Calculated properties

crystal	symmetry	system	functional	remark	result	lab value
Mn(SO4)F	C2/c, no. 15	-	r2SCAN+U	has imaginary modes; may be too low, without LO-TO splitting	maximum phonon frequency 1204 cm⁻¹	-
Hf2Fe3Ru	P63/mmc, no. 194	-	r2SCAN meta-GGA	-	Hf local moment -0.45 μB; Fe local moment 2.53 μB; Ru local moment 0.48 μB	-
TiTa3C2P2	P3m1	-	DFT (PBEsol)	-	C33 427.9 GPa; C44 220.4 GPa; ν_VRH 0.227; polycrystalline P-wave velocity 6.516 km/s; isotropic aggregate VS 3.872 km/s; Debye temperature ΘD from the average sound velocity 543.3 K	-
3C-SiC	-	-	optB88-vdW	-	shear modulus (isotropic average) 190 GPa; isotropic Young's modulus 438 GPa; isotropic Poisson's ratio 0.154; C11 386 GPa; C12 123 GPa; C13 123 GPa	shear modulus = 186 GPa (β), Young's modulus = 410 GPa (3C, polycrystal), Poisson's ratio = 0.17 (β), C11 = 390 GPa (cubic), C12 = 142 GPa (β, single crystal, 298 K)
GeS(001) on InTaO4(010)	-	-	r2SCAN+rVV10	-	work of separation W_sep 0.493 J/m²; shortest interfacial contact distance 1.98 Å; interfacial dipole 0.0693 eV	-
MgCdPtO4	Imma, no. 74	-	r2SCAN meta-GGA	-	magnetization M 0.00 μ_B/atom	-
C12H8Ag2FeN8	C2/c, no. 15	(001) surface plane, outermost layer half a layer of Ag, subsurface CH, from the bulk band edges	r2SCAN+rVV10	-	surface EA 3.27 eV	-
MoSbO4	I41md, no. 109	-	HSE06 hybrid DFT	-	theoretical Eg^dir 0.76 eV; density ρ 6.61 g cm⁻³; formation energy with respect to competing phases 114 meV atom⁻¹	-